Simulation summary

With SCAN+rVV10, we obtain for TiSe5 [Cmcm] a volume of the unit cell (Z = 4) of 580.6 Å³. Calculations on rubidium hydride (RbH) [P63/mmc] with SevenNet-l3i5 (machine-learned potential) yield a volume of the conventional unit cell of 108.5 Å³ and a number of formula units Z of 2. Calculations on niobium monophosphide (NbP) [I41md] with optB88-vdW yield a conventional cell volume (Z = 4) of 130.0 Å³. With revPBE, we obtain for GeSiO3 [Pm-3m] a unit-cell volume of 47.99 Å³ and a number of atoms in the cell of 5.